Computed values

Within r²SCAN, Zn(IO3)2 [#205] is found to have a total magnetic moment of 0.00 μB/formula unit.
V4GeSn3 [P-43m] was studied in HSE06 (remark: not the ground state), where its total magnetic moment equals 12.80 μB/formula unit.
MgCr2O4 [Fd-3m] was studied in PBEsol, where its total magnetic moment equals 0.00 μB/formula unit.
Within r²SCAN, CoSnCl6 [#148] (remark: another spin order may be lower) is found to have a total magnetic moment of 3.00 μB/formula unit.
Within r²SCAN, Y2MgSeS3 [#63] is found to have a total magnetic moment of 0.00 μB/formula unit.
LaScZn2 [#123] was studied in r²SCAN, where its total magnetic moment equals 0.51 μB/formula unit.
Within r²SCAN, Mg2Rh2Zn3Pb [#194] is found to have a total magnetic moment of 0.00 μB/formula unit.
Within rMS-RPBEl, HfPdFeGa [#216] (remark: not the ground state) is found to have a total magnetic moment of 1.05 μB/formula unit.